Simulation summary

crystal	symmetry	theory	remark	result
manganese disulfide	Pnnm, #58	DFT-PBE	-	unit cell volume 86.68 Å³; number of atoms in the cell 6
ZnLaYAl	F-43m	rev-vdW-DF2	-	unit cell volume 405.4 Å³; number of formula units Z 4
LaCu2	P6/mmm, #191	LAK	-	unit cell volume (3 atoms) 66.24 Å³
Sb2Ti4O11	C2/m, #12	MACE-MPA-0 (machine-learned potential)	-	unit cell volume 429.1 Å³; number of formula units Z 2; volume per atom 12.62 Å³
SnMoS4	P-6m2, #187	rev-vdW-DF2	-	unit cell volume (6 atoms) 119.9 Å³
EuCo2NiSn2	P-62m, #189	PBE+U	-	unit cell volume 327.8 Å³; number of formula units Z 3
MgPb2SnSe3S	Pm, #6	MACE-MPA-0 (machine-learned potential)	-	unit cell volume 215.5 Å³; number of formula units Z 1
Ti2SiGe	P-6m2	DFT (LDA)	-	unit cell volume 65.83 Å³; number of formula units Z 1
HgBe3S2Se2	Pmm2, #25	MACE-MPA-0 (machine-learned potential)	-	unit cell volume (8 atoms) 149.4 Å³
TiHfC2	R-3m, #166	PET-OMAD-S (machine-learned potential)	-	unit cell volume (hexagonal axes) 133.1 Å³; number of atoms in the cell 12
Cs3Rb5Te4	Pm	SCAN+rVV10	-	unit cell volume 575.9 Å³; number of atoms in the cell 12
In5As3Se3	Pmm2, #25	r2SCAN+rVV10	-	unit cell volume (11 atoms) 319.3 Å³
InGaAlP3	Cm, #8	DFT-PBE	-	unit cell volume (12 atoms) 270.5 Å³
L12 CrNi3	-	DFT-r2SCAN	-	unit cell volume 43.90 Å³; number of atoms in the cell 4
3R-silver aluminate	-	DFT-r2SCAN	-	unit cell volume (hexagonal axes, Z = 3) 132.0 Å³
TiTaWRh	F-43m, #216	DFT-r2SCAN	-	unit cell volume (16 atoms) 251.8 Å³; volume per atom 15.74 Å³
Zr3Ag2AuAl3	P-62m	vdW-DF-cx	-	unit cell volume (Z = 1) 166.1 Å³; volume per atom 18.45 Å³
AgZn2O(BO3)	P21/c	DFT-r2SCAN	-	unit cell volume 442.6 Å³; number of atoms in the cell 32
w-BN	P63mc	r2SCAN+D3(BJ)	-	unit cell volume 23.41 Å³; number of atoms in the cell 4; volume per atom 5.853 Å³
Zr6ScGa2O3	C2/m, #12	HISS	-	unit cell volume 400.9 Å³; number of formula units Z 2
Ta2IrCu	I4/mmm, #139	DFT-PBEsol	-	unit cell volume (Z = 2) 120.6 Å³
RbTl2(CO3)2	P-1, #2	r2SCAN+rVV10	-	unit cell volume (11 atoms) 176.9 Å³
AuAl	Pnma, #62	SevenNet-0 (machine-learned potential)	doubtful: it relaxed to a cell whose proportions differ from the given one's by over 8%	unit cell volume (8 atoms) 141.8 Å³
Zn6Se5Te	P3m1	r2SCAN+rVV10	-	unit cell volume 280.5 Å³; number of formula units Z 1
Sc3CrO6	R-3, #148	B3LYP	-	unit cell volume (hexagonal axes) 693.6 Å³; number of formula units Z 6; volume per atom 11.56 Å³
lutetium niobate	P-4m2, #115	MACE-MPA-0+D3(BJ) (machine-learned potential)	-	unit cell volume (6 atoms) 66.36 Å³
ZrSnS2Se2	Cm, #8	DFT-r2SCAN	-	unit cell volume 614.5 Å³; number of formula units Z 4
caesium molybdate	C2/m, #12	DFT-PBE	-	unit cell volume (Z = 4) 683.5 Å³; volume per atom 24.41 Å³
Ca2La2O5	Cmcm, #63	DFT-r2SCAN	-	unit cell volume 565.9 Å³; number of atoms in the cell 36
CeIr3As	P4mm	DFT-PBE	-	unit cell volume (Z = 1) 91.50 Å³
Ba3ScAlO6	I4mm, #107	SevenNet-l3i5 (machine-learned potential)	-	unit cell volume (Z = 2) 360.0 Å³
MgHTe	C2/m, #12	r2SCAN+rVV10	-	unit cell volume 307.9 Å³; number of formula units Z 4